Computed values

| Compound | Symmetry | Functional | Net moment with spins free to turn [μB per formula unit] |
|---|---|---|---|
| Fe₂O(PO₄) | I4₁md, #109 | r²SCAN+U, by a search for non-collinear orders | 0.00 |